Computed values

Calculations on CdF6KZn (P312) with DFT-r2SCAN yield a ρλ along the worst axis of 619 ×10⁻¹⁶ Ω m² and a transport spin polarisation of -100 %.

With DFT-r2SCAN, we obtain for Al2Cu6Zn (C2/c) a ρλ along the worst axis of 10.9 ×10⁻¹⁶ Ω m².